DFT results

crystal; symmetry; functional; result
Na4Au2AsP; Amm2; r²SCAN; "electron density-of-states effective mass 0.34 m0; effective DOS N_c (T = 300 K) 4.9e+18 cm^-3; energy separation to the next conduction band 0.45 eV; hole effective mass 0.41 m0; m*_DOS,h 1.2 m0; effective density of states at the valence band edge at 300 K 3.5e+19 cm^-3"
C18H14N2O4S; P-1, #2; r2SCAN+rVV10; "electron density-of-states effective mass 4.6 m0; effective DOS N_c (T = 300 K) 2.5e+20 cm^-3; energy separation to the next conduction band 0.00 eV; hole effective mass 7.3 m0; m*_DOS,h 9.5 m0; effective density of states at the valence band edge at 300 K 7.4e+20 cm^-3"
K2SnSeS; P21/m; r2SCAN+rVV10; "electron density-of-states effective mass 0.69 m0; effective DOS N_c (T = 300 K) 1.4e+19 cm^-3; energy separation to the next conduction band 0.48 eV; hole effective mass 1.7 m0; m*_DOS,h 2.1 m0; effective density of states at the valence band edge at 300 K 7.4e+19 cm^-3"
CsMo3O9; C2/m, #12; r2SCAN+U; "electron density-of-states effective mass 7.4 m0; effective DOS N_c (T = 300 K) 5e+20 cm^-3; CB1–CB2 separation within the CBM spin channel 0.64 eV; hole effective mass 1.1 m0; m*_DOS,h 3.3 m0; effective density of states at the valence band edge at 300 K 1.5e+20 cm^-3"
PdPuCl6; C2/m, #12; r2SCAN+rVV10; "electron density-of-states effective mass 15 m0; effective DOS N_c (T = 300 K) 1.4e+21 cm^-3; CB1–CB2 separation within the CBM spin channel 0.04 eV; hole effective mass 2.3 m0; m*_DOS,h 9.7 m0; effective density of states at the valence band edge at 300 K 7.6e+20 cm^-3"
Na2ErYTe4; P2/m, #10; r2SCAN+rVV10; "electron density-of-states effective mass 1.1 m0; effective DOS N_c (T = 300 K) 2.9e+19 cm^-3; energy separation to the next conduction band 0.01 eV; hole effective mass 0.53 m0; m*_DOS,h 1.0 m0; effective density of states at the valence band edge at 300 K 2.7e+19 cm^-3"
CuZnO(AsO4); Pnnm; r²SCAN; "electron density-of-states effective mass 10 m0; effective DOS N_c (T = 300 K) 8.1e+20 cm^-3; energy separation to the next conduction band 0.00 eV; hole effective mass 1.8 m0; m*_DOS,h 2.6 m0; effective density of states at the valence band edge at 300 K 1.1e+20 cm^-3"
Ag2CuHF6; Pmn21, #31; r²SCAN; "electron density-of-states effective mass 5.4 m0; effective DOS N_c (T = 300 K) 3.1e+20 cm^-3; CB1–CB2 separation within the CBM spin channel 0.00 eV; absolute energy difference between the majority- and minority-spin conduction band edges 1.47 eV; hole effective mass 3.6 m0; m*_DOS,h 7.4 m0"